Calculated properties

According to r2SCAN+rVV10, LiPbF3 in R3c, rhombohedral has a cell volume (hexagonal axes, 30 atoms) of 356.4 Å³.
At the SevenNet-l3i5 (machine-learned potential) level, Mn3Ge in Pm-3m, cubic shows a cell volume of 48.83 Å³ and a number of atoms in the cell of 4.
At the r2SCAN level, Hf2Rh3Sn2 in R3m, rhombohedral shows a cell volume V (hexagonal axes) of 386.6 Å³, a number of formula units Z of 3 and a volume per atom of 18.41 Å³.
At the PBEsol level, Sc3AlN4 in R-3m shows a volume of the conventional unit cell (hexagonal axes, 48 atoms) of 502.8 Å³.
At the MACE-MPA-0 (machine-learned potential) level, YOs2Ge2 in I4/mmm, tetragonal shows a volume of the unit cell (Z = 2) of 181.8 Å³.
According to r2SCAN, Sr3Y2Si3 in Pc has a volume of the unit cell (64 atoms) of 1959 Å³.
At the PBE level, In2Ag3Sn2 in C2/m, monoclinic shows a unit cell volume of 317.6 Å³ and a number of atoms in the cell of 14.
According to PBE, Li7CuO3(O2)4 in Cm, monoclinic has a unit cell volume of 371.3 Å³, a number of formula units Z of 2 and a volume per atom of 9.770 Å³.
According to HSE06+D3(BJ), V2Se5 in Pmmn has a conventional cell volume (Z = 2) of 373.2 Å³ and a volume per atom of 26.65 Å³.
At the GFN1-xTB (tight binding) level, SnGeSi10 in Cm shows a unit-cell volume (24 atoms) of 547.9 Å³ and a volume per atom of 22.83 Å³.
According to PBEsol, silica in I-42d, tetragonal has a unit-cell volume (Z = 4) of 182.2 Å³.
At the r2SCAN level, ordered CdSe0.8S0.2 in R3m, rhombohedral shows a unit cell volume (hexagonal axes) of 842.7 Å³, a number of atoms in the cell of 30 and a volume per atom of 28.09 Å³.
According to PBEsol, Ba2Ir3O8 in C2/m, monoclinic has a unit cell volume of 385.6 Å³, a number of formula units Z of 2 and a volume per atom of 14.83 Å³.
At the r2SCAN level, La3V2N6 in I4/mmm, tetragonal shows a volume of the conventional unit cell of 304.0 Å³ and a number of atoms in the cell of 22.
According to rVV10, carbon diselenide in P42/mnm, tetragonal has a cell volume of 177.0 Å³ and a number of atoms in the cell of 6.
According to optB88-vdW, WMoTe4 in P-6m2, hexagonal has a unit cell volume of 163.1 Å³, a number of formula units Z of 1 and a volume per atom of 27.18 Å³.
According to r2SCAN, YGa6 in P4/nbm has a conventional cell volume (Z = 2) of 264.3 Å³ and a volume per atom of 18.88 Å³.
According to PBEsol, Na5InSe2S2 in P21, monoclinic has a unit cell volume of 489.6 Å³, a number of atoms in the cell of 20 and a volume per atom of 24.48 Å³.
According to PET-OMat-S (machine-learned potential), Cu6Sn in R-3m, rhombohedral has a unit cell volume (hexagonal axes) of 281.1 Å³ and a number of atoms in the cell of 21.
According to PET-MAD-S 1.6 (machine-learned potential), bcc vanadium has a unit cell volume of 26.95 Å³ and a number of atoms in the cell of 2.
According to r2SCAN+rVV10, CdGa2SiP4 in Pmn21, orthorhombic has a unit-cell volume (Z = 2) of 329.1 Å³ and a volume per atom of 20.57 Å³.
According to r2SCAN, CaGeAs2 in I-42d, tetragonal has a unit cell volume (Z = 4) of 410.7 Å³.
According to PBE, MgCdZnO3 in P3m1, trigonal has a unit cell volume (6 atoms) of 66.62 Å³.
According to PET-OMat-S (machine-learned potential), CuZn3Ga in Cmcm has a unit cell volume (Z = 4) of 300.8 Å³.